Calculated properties

Sr6InRu2O12 in C2/m / r2SCAN / Vzz at the In nucleus -10.7 ×10²¹ V/m² / ηQ(In) 0.06 / In quadrupolar coupling magnitude 200 MHz / highest In NQR frequency 33.3 MHz / Vzz at the Ru nucleus 4.74 ×10²¹ V/m² / ηQ(Ru) 0.54
AgCuMnCl6 in C2/c / r2SCAN+U / Vzz at the Mn nucleus 0.47 ×10²¹ V/m² / ηQ(Mn) 0.45 / Mn quadrupolar coupling magnitude 3.75 MHz / highest Mn NQR frequency 1.08 MHz
Ca6Sn2NSe in Fm-3m / r2SCAN+rVV10 / Vzz at the Ca nucleus -6.68 ×10²¹ V/m² / ηQ(Ca) 0.00 / Ca quadrupolar coupling magnitude 6.59 MHz / highest Ca NQR frequency 1.41 MHz / Vzz at the Sn nucleus 0.00 ×10²¹ V/m² / Vzz at the N nucleus 0.00 ×10²¹ V/m²
Li4Sc3US8 in R-3m / r2SCAN / Vzz at the Sc nucleus 0.53 ×10²¹ V/m² / ηQ(Sc) 0.66 / Sc quadrupolar coupling magnitude 2.84 MHz / highest Sc NQR frequency 0.580 MHz
Y4CoPd3 in P4/mmm / r2SCAN / Vzz at the Co nucleus 1.69 ×10²¹ V/m² / ηQ(Co) 0.00 / Co quadrupolar coupling magnitude 17.1 MHz / highest Co NQR frequency 3.67 MHz
Na2LiAgI4 in Pmn21 / r2SCAN+rVV10 / Vzz at the Na nucleus -0.25 ×10²¹ V/m² / ηQ(Na) 0.22 / Na quadrupolar coupling magnitude 0.630 MHz / highest Na NQR frequency 0.318 MHz / Vzz at the Li nucleus 0.007 ×10²¹ V/m² / ηQ(Li) 0.17
BaCu6Te6Se in P2 / r2SCAN / Vzz at the Ba nucleus 1.45 ×10²¹ V/m² / ηQ(Ba) 0.63 / Ba quadrupolar coupling magnitude 8.30 MHz / highest Ba NQR frequency 4.42 MHz / Vzz at the Se nucleus -10.1 ×10²¹ V/m² / ηQ(Se) 0.69
C14H14CdO8 in P-1 / r2SCAN+rVV10 / Vzz at the Cd nucleus -6.74 ×10²¹ V/m² / ηQ(Cd) 0.23
Sc2HfTiP4 in P2/m / r2SCAN / Vzz at the Hf nucleus -3.09 ×10²¹ V/m² / ηQ(Hf) 0.21 / Hf quadrupolar coupling magnitude 252 MHz / highest Hf NQR frequency 53.7 MHz / Vzz at the Ti nucleus -0.86 ×10²¹ V/m² / ηQ(Ti) 0.32
Ru3GaAl2 in Cmmm / r2SCAN / Vzz at the Ga nucleus 0.79 ×10²¹ V/m² / ηQ(Ga) 0.25 / Ga quadrupolar coupling magnitude 3.25 MHz / highest Ga NQR frequency 1.64 MHz / Vzz at the Al nucleus -0.14 ×10²¹ V/m² / ηQ(Al) 0.03
EuNiF5 in C2/c / r2SCAN+U / Vzz at the Ni nucleus -2.72 ×10²¹ V/m² / ηQ(Ni) 0.59 / Ni quadrupolar coupling magnitude 10.6 MHz / highest Ni NQR frequency 5.62 MHz
TlMnVF6 in C2 / r2SCAN+U / Vzz at the Tl nucleus -4.68 ×10²¹ V/m² / ηQ(Tl) 0.11 / Vzz at the Mn nucleus 2.29 ×10²¹ V/m² / ηQ(Mn) 0.43 / Mn quadrupolar coupling magnitude 18.2 MHz / highest Mn NQR frequency 5.29 MHz
HfZrTi2N4 in P2/m / r2SCAN / Vzz at the Hf nucleus -1.47 ×10²¹ V/m² / ηQ(Hf) 0.64 / Hf quadrupolar coupling magnitude 120 MHz / highest Hf NQR frequency 24.6 MHz / Vzz at the Zr nucleus 0.43 ×10²¹ V/m² / ηQ(Zr) 0.89
Y3AlVS7 in P63 / r2SCAN / Vzz at the Y nucleus -5.92 ×10²¹ V/m² / ηQ(Y) 0.14 / Vzz at the Al nucleus -0.21 ×10²¹ V/m² / ηQ(Al) 0.00 / Al quadrupolar coupling magnitude 0.758 MHz / highest Al NQR frequency 0.227 MHz
Sr3In2Sn in Cmmm / r2SCAN / Vzz at the In nucleus -1.21 ×10²¹ V/m² / ηQ(In) 0.10 / In quadrupolar coupling magnitude 22.6 MHz / highest In NQR frequency 3.77 MHz / Vzz at the Sn nucleus 13.3 ×10²¹ V/m² / ηQ(Sn) 0.15
Mg2Al7 in P-31m / r2SCAN / Vzz at the Mg nucleus 0.04 ×10²¹ V/m² / ηQ(Mg) 0.00 / Mg quadrupolar coupling magnitude 0.208 MHz / highest Mg NQR frequency 0.062 MHz
ZnIn8Sn2 in C2/m / r2SCAN / Vzz at the Zn nucleus 3.73 ×10²¹ V/m² / ηQ(Zn) 0.57 / Zn quadrupolar coupling magnitude 11.0 MHz / highest Zn NQR frequency 3.13 MHz / Vzz at the Sn nucleus 5.57 ×10²¹ V/m² / ηQ(Sn) 0.71
SrCaIr2N2 in P-4m2 / r2SCAN / Vzz at the Sr nucleus -3.93 ×10²¹ V/m² / ηQ(Sr) 0.00 / Sr quadrupolar coupling magnitude 29.0 MHz / highest Sr NQR frequency 4.84 MHz / Vzz at the Ca nucleus -0.39 ×10²¹ V/m² / ηQ(Ca) 0.00
Sc2CuAg3 in P4mm / r2SCAN / Vzz at the Cu nucleus -1.99 ×10²¹ V/m² / ηQ(Cu) 0.00 / Cu quadrupolar coupling magnitude 10.6 MHz / highest Cu NQR frequency 5.30 MHz
AlMoSbO6 in P-31c / r2SCAN / Vzz at the Al nucleus 0.37 ×10²¹ V/m² / ηQ(Al) 0.18 / Al quadrupolar coupling magnitude 1.30 MHz / highest Al NQR frequency 0.388 MHz / Vzz at the Mo nucleus 14.9 ×10²¹ V/m² / ηQ(Mo) 0.02
ZnCoPu2O8 in Cmmm / r2SCAN+U / Vzz at the Zn nucleus -10.4 ×10²¹ V/m² / ηQ(Zn) 0.24 / Zn quadrupolar coupling magnitude 30.7 MHz / highest Zn NQR frequency 9.09 MHz / Vzz at the Co nucleus 9.22 ×10²¹ V/m² / ηQ(Co) 0.43
Y8C3O2 in C2/m / r2SCAN / Vzz at the O nucleus -1.05 ×10²¹ V/m² / ηQ(O) 0.61 / O quadrupolar coupling magnitude 0.647 MHz / highest O NQR frequency 0.183 MHz
Ag2InSbS4 in Pmn21 / r2SCAN+rVV10 / Vzz at the Sb nucleus -17.1 ×10²¹ V/m² / ηQ(Sb) 0.23 / Sb quadrupolar coupling magnitude 225 MHz / highest Sb NQR frequency 66.7 MHz
Rb3Ce2AcSe6 in C2/m / r2SCAN+rVV10 / Vzz at the Ac nucleus 13.2 ×10²¹ V/m² / ηQ(Ac) 0.00
BaTaSbS6 in P312 / r2SCAN+rVV10 / Vzz at the Ba nucleus -3.01 ×10²¹ V/m² / ηQ(Ba) 0.00 / Ba quadrupolar coupling magnitude 17.2 MHz / highest Ba NQR frequency 8.59 MHz / Vzz at the Ta nucleus -4.89 ×10²¹ V/m² / ηQ(Ta) 0.00
AlPoI in P21/c / r2SCAN+rVV10 / Vzz at the Al nucleus -0.61 ×10²¹ V/m² / ηQ(Al) 0.82 / Al quadrupolar coupling magnitude 2.16 MHz / highest Al NQR frequency 0.587 MHz / Vzz at the Po nucleus -24.9 ×10²¹ V/m² / ηQ(Po) 0.73
columbite-type MgNb2O6 / r2SCAN / Vzz at the Mg nucleus 0.40 ×10²¹ V/m² / ηQ(Mg) 0.92 / Mg quadrupolar coupling magnitude 1.91 MHz / highest Mg NQR frequency 0.511 MHz / Vzz at the Nb nucleus 7.58 ×10²¹ V/m² / ηQ(Nb) 0.25
CeZnN2 in R-3m / r2SCAN / Vzz at the N nucleus 2.63 ×10²¹ V/m² / ηQ(N) 0.00 / N quadrupolar coupling magnitude 1.30 MHz / highest N NQR frequency 0.975 MHz
CuPdZr2F11 in C2/m / r2SCAN / Vzz at the Cu nucleus -0.45 ×10²¹ V/m² / ηQ(Cu) 0.10 / Cu quadrupolar coupling magnitude 2.41 MHz / highest Cu NQR frequency 1.21 MHz / Vzz at the Zr nucleus 8.62 ×10²¹ V/m² / ηQ(Zr) 0.06
NaYAt4 in P2/m / r2SCAN+rVV10 / Vzz at the Na nucleus 0.25 ×10²¹ V/m² / ηQ(Na) 0.47 / Na quadrupolar coupling magnitude 0.641 MHz / highest Na NQR frequency 0.332 MHz / Vzz at the Y nucleus -4.06 ×10²¹ V/m² / ηQ(Y) 0.06
Sr2BiO4 in Pbam / r2SCAN / Vzz at the Sr nucleus -6.03 ×10²¹ V/m² / ηQ(Sr) 0.72 / Sr quadrupolar coupling magnitude 44.5 MHz / highest Sr NQR frequency 7.09 MHz / Vzz at the Bi nucleus -26.3 ×10²¹ V/m² / ηQ(Bi) 0.77
CaYNi2As2 in P-3m1 / r2SCAN / Vzz at the Ni nucleus 2.42 ×10²¹ V/m² / ηQ(Ni) 0.00 / Ni quadrupolar coupling magnitude 9.49 MHz / highest Ni NQR frequency 4.75 MHz / Vzz at the As nucleus -1.26 ×10²¹ V/m² / ηQ(As) 0.00